Os2ScB2 (Fddd) by DFT-r2SCAN → net magnetic moment 0.00 μB per formula unit
cyanochroite (K2Cu(SO4)2·6H2O) by r2SCAN+U → net magnetic moment 1.00 μB per formula unit
TiAlLaBaO6 (F-43m) by DFT-HSE06 → total magnetic moment per formula unit 0.00 μB
SrCaRu2O6 (Amm2) by AM05 → net magnetic moment 0.00 μB per formula unit
Co2GdSi2 (I4/mmm) by DFT-PBE (remark: other calculations of this phase find no net moment) → total spin moment 7.12 μB/formula unit
Si2PNCl2 (P3) by DFT-r2SCAN → M_tot per f.u. 0.00 μ_B
MoMnTi (Imma) by DFT-PBEsol → magnetic moment 0.33 μB/formula unit
AgNiO2 (silver nickelate) (C2/c) by AM05 (remark: another spin order may be lower) → magnetic moment 0.76 μB per formula unit
Al4LaSi3 (C2/m) by DFT-r2SCAN → total spin moment per formula unit 0.00 μB
Au3ZnMn2 (Cmmm) by DFT-r2SCAN → total magnetic moment 0.00 μB/formula unit
FeCa2N2 (C2/m) by MS0 (remark: not the ground state) → magnetic moment 2.00 μB/formula unit
La4TeS3 (R-3m) by DFT-r2SCAN → total magnetic moment 0.00 μB per formula unit